First-principles data

Task: estimate the DFT-PBEsol result for hexagonal close-packed Sn (remark: doubtful).
Answer: mean Fermi velocity 12.78 10⁵ m/s

Q: What does optB88-vdW give for In2PtAg (space group P4/mmm) (remark: doubtful)?
A: The mean Fermi velocity is 7.777 10⁵ m/s.